Simulation summary

At the r²SCAN+rVV10 level, Br$_{2}$C$_{2}$CeY (Cm, No. 8) shows a degree of transport spin polarisation of -72 %.